| formula | symmetry | theory | result |
|---|---|---|---|
| calcium aluminum nitride Ca6Al2N | I4/mmm, no. 139 | r²SCAN | Bader partial charge averaged over Ca sites 1.24 e; Bader partial charge averaged over Al sites -2.45 e; Bader partial charge averaged over N sites -2.05 e |
| scandium gold aluminum germanide ScAuAl4Ge2 | R-3m, no. 166 | r²SCAN | Bader partial charge averaged over Sc sites 1.56 e; Bader partial charge averaged over Au sites -4.13 e; Bader partial charge averaged over Al sites 1.87 e; Bader partial charge averaged over Ge sites -2.45 e |